PET-OMat-S (machine-learned potential) run on Cd2SiO4 (cadmium orthosilicate) [#122] finished: volume of the unit cell (28 atoms) = 402.1 Å³
r2SCAN run on intermetallic Ti5Mo3 [#25] finished: volume of the unit cell (8 atoms) = 130.8 Å³